Computed values

ordered Zr0.5Ti0.5Co (#131)
functional: PET-OMat-S (machine-learned potential)
transverse speed of sound in a polycrystal: 2.512 km/s
elastic Debye temperature: 342.4 K

ordered GaP0.25As0.5Sb0.25 (#115)
functional: LDA
transverse speed of sound in a polycrystal: 2.842 km/s
elastic Debye temperature: 330.8 K

Pd3Pt3Ag2 (C2/m)
functional: PET-MAD-S 1.6 (machine-learned potential)
transverse speed of sound in a polycrystal: 1.860 km/s
elastic Debye temperature: 250.0 K

Cs2Na2MgZnO4 (C2)
functional: MACE-MPA-0 (machine-learned potential)
transverse speed of sound in a polycrystal: 2.118 km/s
elastic Debye temperature: 271.5 K

SnSr2BaO (#123)
functional: LDA
transverse speed of sound in a polycrystal: 2.542 km/s
elastic Debye temperature: 278.7 K

Cd3CaF8 (#221)
functional: r²SCAN
transverse speed of sound in a polycrystal: 2.587 km/s
elastic Debye temperature: 365.9 K